Q: What does PBEsol give for CsSnBrI₂ perovskite (space group P4/mmm, no. 123)?
A: The volume of the conventional unit cell is 219.9 Å³, the number of formula units Z is 1 and the volume per atom is 43.98 Å³.

Q: What does HSE06 give for Ga2Al2P3Sb (space group Cmm2)?
A: The volume of the unit cell is 359.0 Å³ and the number of formula units Z is 2.

Task: estimate the r²SCAN result for Ti2O3 (space group C2/m).
Answer: volume of the conventional unit cell (20 atoms) 210.2 Å³

Task: estimate the LAK result for LaHfSbO₆ (space group P312, no. 149).
Answer: volume of the conventional unit cell (Z = 1) 131.4 Å³

Q: What does MACE-MPA-0 (machine-learned potential) give for Co₃Ag (space group Pm3̄m, no. 221)?
A: The cell volume (4 atoms) is 50.52 Å³.

Task: estimate the r²SCAN result for Sc6Ga2C (space group Fm-3m).
Answer: unit cell volume (Z = 4) 697.0 Å³

Task: estimate the PET-OMat-S (machine-learned potential) result for LaRuGeN (space group P4/nmm, no. 129).
Answer: volume of the unit cell (Z = 2) 141.3 Å³

Q: What does r²SCAN give for Y5CS5 (space group C2/m)?
A: The unit-cell volume (Z = 2) is 486.6 Å³ and the volume per atom is 22.12 Å³.